DFT results

Co3Ti2Ge [P6_3/mmc, No. 194] by DFT (PBEsol) -> unit-cell volume 147.7 Å³, number of formula units Z 2, volume per atom 12.31 Å³